cubic BaZrO3, positive charge carriers (holes); HSE06 with spin–orbit coupling; Seebeck coefficient at 300 K (doping 1e+18 per cm³): 736 μV/K; Seebeck coefficient at 300 K (doping 1e+19 per cm³): 538 μV/K; Seebeck coefficient at 300 K (doping 1e+20 per cm³): 341 μV/K; Seebeck coefficient at 300 K (doping 1e+21 per cm³): 156 μV/K
wurtzite-derived MgGeN2, electrons as charge carriers; HSE06 with spin–orbit coupling; Seebeck coefficient at 300 K (doping 1e+18 per cm³): -323 μV/K; Seebeck coefficient at 300 K (doping 1e+19 per cm³): -143 μV/K; Seebeck coefficient at 300 K (doping 1e+20 per cm³): -38 μV/K
pyrite-type PtSb2 (Pa-3), holes; r²SCAN with spin–orbit coupling (remark: The undoped crystal's own electrons and holes change the coefficient by 10 μV/K or more up to 10¹⁹ per cm³ at 300 K, up to 10²⁰ at 600 K and up to 10²⁰ at 900 K, and the second set's often at heavier doping and lower temperature too. Those values hang on the gap, and on giving electrons and holes the same relaxation time. HSE06 gives these bands a gap of 0.11 eV); Seebeck coefficient at 300 K (doping 1e+18 per cm³): 62 μV/K; Seebeck coefficient at 300 K (doping 1e+19 per cm³): 144 μV/K; Seebeck coefficient at 300 K (doping 1e+20 per cm³): 162 μV/K; Seebeck coefficient at 300 K (doping 1e+21 per cm³): 48 μV/K
Y2VO4(AsO4) (I-4m2, #119), electrons as charge carriers; r²SCAN with spin–orbit coupling; Seebeck coefficient at 300 K (doping 1e+18 per cm³): -599 μV/K; Seebeck coefficient at 300 K (doping 1e+19 per cm³): -402 μV/K; Seebeck coefficient at 300 K (doping 1e+20 per cm³): -211 μV/K; Seebeck coefficient at 300 K (doping 1e+21 per cm³): -64 μV/K
Sr2GeO4 (Fddd, #70), electrons as charge carriers; r²SCAN with spin–orbit coupling; Seebeck coefficient at 300 K (doping 1e+18 per cm³): -379 μV/K; Seebeck coefficient at 300 K (doping 1e+19 per cm³): -191 μV/K; Seebeck coefficient at 300 K (doping 1e+20 per cm³): -57 μV/K
SnGe2F6 (C2/c, #15), positive charge carriers (holes); r²SCAN with spin–orbit coupling; Seebeck coefficient at 300 K (doping 1e+18 per cm³): 664 μV/K; Seebeck coefficient at 300 K (doping 1e+19 per cm³): 466 μV/K; Seebeck coefficient at 300 K (doping 1e+20 per cm³): 270 μV/K; Seebeck coefficient at 300 K (doping 1e+21 per cm³): 93 μV/K
Ca3WO6 (R-3), holes; r²SCAN with spin–orbit coupling (remark: The holes are so heavy that they may hop rather than move in bands, which the calculation assumes); Seebeck coefficient at 300 K (doping 1e+18 per cm³): 775 μV/K; Seebeck coefficient at 300 K (doping 1e+19 per cm³): 577 μV/K; Seebeck coefficient at 300 K (doping 1e+20 per cm³): 378 μV/K; Seebeck coefficient at 300 K (doping 1e+21 per cm³): 179 μV/K
CsSnSe3 (P-1, #2), positive charge carriers (holes); HSE06 with spin–orbit coupling; Seebeck coefficient at 300 K (doping 1e+18 per cm³): 636 μV/K; Seebeck coefficient at 300 K (doping 1e+19 per cm³): 438 μV/K; Seebeck coefficient at 300 K (doping 1e+20 per cm³): 247 μV/K; Seebeck coefficient at 300 K (doping 1e+21 per cm³): 86 μV/K
Sr3CaTi4O12 (C2, #5), electrons as charge carriers; r²SCAN with spin–orbit coupling; Seebeck coefficient at 300 K (doping 1e+18 per cm³): -604 μV/K; Seebeck coefficient at 300 K (doping 1e+19 per cm³): -408 μV/K; Seebeck coefficient at 300 K (doping 1e+20 per cm³): -228 μV/K; Seebeck coefficient at 300 K (doping 1e+21 per cm³): -94 μV/K
Ba2ZnN2 (I4/mmm, #139), positive charge carriers (holes); HSE06 with spin–orbit coupling; Seebeck coefficient at 300 K (doping 1e+18 per cm³): 497 μV/K; Seebeck coefficient at 300 K (doping 1e+19 per cm³): 306 μV/K; Seebeck coefficient at 300 K (doping 1e+20 per cm³): 167 μV/K; Seebeck coefficient at 300 K (doping 1e+21 per cm³): 94 μV/K
Ga2GeTe (I-42d, #122), electrons as charge carriers; HSE06 with spin–orbit coupling; Seebeck coefficient at 300 K (doping 1e+18 per cm³): -226 μV/K; Seebeck coefficient at 300 K (doping 1e+19 per cm³): -179 μV/K; Seebeck coefficient at 300 K (doping 1e+20 per cm³): -88 μV/K; Seebeck coefficient at 300 K (doping 1e+21 per cm³): -38 μV/K
Ag2CuPSe4 (I-4, #82), electrons as charge carriers; r²SCAN with spin–orbit coupling (remark: The undoped crystal's own electrons and holes change the coefficient by 10 μV/K or more up to 10¹⁸ per cm³ at 900 K, and the second set's often at heavier doping and lower temperature too. Those values hang on the gap, and on giving electrons and holes the same relaxation time. r2SCAN usually makes a gap too narrow. HSE06 gives these bands a gap of 1.22 eV); Seebeck coefficient at 300 K (doping 1e+18 per cm³): -211 μV/K; Seebeck coefficient at 300 K (doping 1e+19 per cm³): -74 μV/K; Seebeck coefficient at 300 K (doping 1e+20 per cm³): -36 μV/K
hexagonal Na3Sb (P63/mmc, #194), electrons as charge carriers; r²SCAN with spin–orbit coupling; Seebeck coefficient at 300 K (doping 1e+18 per cm³): -229 μV/K; Seebeck coefficient at 300 K (doping 1e+19 per cm³): -81 μV/K; Seebeck coefficient at 300 K (doping 1e+20 per cm³): -24 μV/K
CuScSeS (C2/m, #12), positive charge carriers (holes); r²SCAN with spin–orbit coupling (remark: The undoped crystal's own electrons and holes change the coefficient by 10 μV/K or more up to 10¹⁸ per cm³ at 900 K, and the second set's often at heavier doping and lower temperature too. Those values hang on the gap, and on giving electrons and holes the same relaxation time. r2SCAN usually makes a gap too narrow. HSE06 gives these bands a gap of 1.63 eV); Seebeck coefficient at 300 K (doping 1e+18 per cm³): 403 μV/K; Seebeck coefficient at 300 K (doping 1e+19 per cm³): 215 μV/K; Seebeck coefficient at 300 K (doping 1e+20 per cm³): 91 μV/K; Seebeck coefficient at 300 K (doping 1e+21 per cm³): 61 μV/K
SnBrCl (Pnma, #62), electrons as charge carriers; HSE06 with spin–orbit coupling; Seebeck coefficient at 300 K (doping 1e+18 per cm³): -554 μV/K; Seebeck coefficient at 300 K (doping 1e+19 per cm³): -357 μV/K; Seebeck coefficient at 300 K (doping 1e+20 per cm³): -168 μV/K; Seebeck coefficient at 300 K (doping 1e+21 per cm³): -30 μV/K
Zn3InAlSe6 (R3, #146), electrons as charge carriers; HSE06 with spin–orbit coupling; Seebeck coefficient at 300 K (doping 1e+18 per cm³): -276 μV/K; Seebeck coefficient at 300 K (doping 1e+19 per cm³): -108 μV/K; Seebeck coefficient at 300 K (doping 1e+20 per cm³): -28 μV/K